r2SCAN+D3(BJ) run on SnCl₄ (P2/c) finished: unit-cell volume (10 atoms) = 265.6 Å³
r2SCAN meta-GGA run on Mo₂RhCo (Pmmm) finished: volume of the unit cell = 54.53 Å³, number of formula units Z = 1
r2SCAN+rVV10 run on SrHgSiS₄ (Ama2) finished: unit cell volume (28 atoms) = 667.2 Å³
SevenNet-0 (machine-learned potential) run on Cd₄Hg₄S₇Se (Pm) finished: unit cell volume = 434.3 Å³, number of atoms in the cell = 16